First-principles data

r²SCAN run on Ag2BaHg2O4 (P4/nbm) finished: relative coherence contribution to the lattice thermal conductivity at room temperature (r2SCAN) = 15 %, κL,max/κL,min at room temperature (r2SCAN, BTE) = 1.26, smallest eigenvalue of the κL tensor at room temperature (r2SCAN-BTE) = 1.29 W m⁻¹ K⁻¹, mean fractional phonon linewidth ⟨Γ/ω⟩ at room temperature from r²SCAN = 4.3 %, r2SCAN-BTE phonon thermal conductivity at room temperature, maximised over all directions = 1.63 W m⁻¹ K⁻¹, cutoff MFP giving half of the total lattice thermal conductivity at room temperature by the BTE with the r2SCAN meta-GGA = 15.8 nm